{"compound": "CdZn4Te5", "space_group": "P3m1", "method": "r²SCAN+rVV10", "hole effective mass in the ab plane [m₀]": 0.61}
{"compound": "CsCeCdSe3", "space_group": "Cmcm", "method": "SCAN", "E_form [eV/atom]": -1.53}
{"compound": "Zr6Al2P", "space_group": "P-62m, hexagonal", "method": "r²SCAN", "optical absorption per unit volume of a small spherical particle in water between 400 and 700 nm [μm²/μm³]": 18, "optical absorption per unit volume of a small spherical particle in water between 700 and 1350 nm [μm²/μm³]": 4.7}
{"compound": "NbPtCuZn", "space_group": "F-43m, cubic", "method": "r²SCAN", "stiffness matrix element C11 [GPa]": 199, "stiffness matrix element C12 [GPa]": 192, "stiffness matrix element C44 [GPa]": 84.9}
{"compound": "CBr3F", "space_group": "Pnma, orthorhombic", "system": "at 6 gigapascals", "method": "r²SCAN+D3(BJ)", "remark": "doubtful", "average electron effective mass [m₀]": 2.80}
{"compound": "PbThTe3", "space_group": "Fddd, orthorhombic", "system": "temperature: 600, bands: hse06, carriers: holes, doping: 19", "method": "strained cells' stresses (r²SCAN)", "longitudinal modulus CL as entered in AMSET [GPa]": 35}
{"compound": "Al2NP", "space_group": "R3m, rhombohedral", "system": "at 5 gigapascals", "method": "GGA-PBEsol", "lowest optical-branch frequency at the BZ center (negative for an imaginary mode) [cm-1]": 144.0}
{"compound": "(211) SrRu4Sb12 surface", "space_group": "Im-3, cubic", "system": "terminated by Sb over SrRu2", "method": "r²SCAN", "electron work function [eV]": 3.95}
{"compound": "Sr2Ag2AsPO8", "space_group": "Amm2", "system": "-1% uniaxial strain along [010]", "method": "r²SCAN", "lowest optical-branch frequency at the BZ center (negative for an imaginary mode) [cm-1]": 33.29, "mean electronic dielectric constant ε∞": 3.303, "directionally averaged long-wavelength refractive index": 1.817}
{"compound": "CsRbBr2F2", "space_group": "I4mm, tetragonal", "method": "r²SCAN+D3(BJ)", "low-frequency dielectric constant": 8.2}
{"compound": "Ba3ZnTa2O9", "space_group": "P-3m1, trigonal", "expt.": "density = 7.944 g/cm³ (perovskite, theoretical density from lattice constants)", "method": "r²SCAN", "density [g cm⁻³]": 7.91, "signed distance to the hull of all other phases (positive above) [meV atom⁻¹]": -46, "cohesive energy per atom [eV/atom]": 6.35}
{"compound": "monoclinic ZrO2", "space_group": "P21/c", "system": "Al on Zr's site next to Mg on Zr's site", "method": "r²SCAN", "lowest energy found at a separation of 4.56 Å relative to the nearest-neighbor pair (charge state -3) [eV]": 0.07}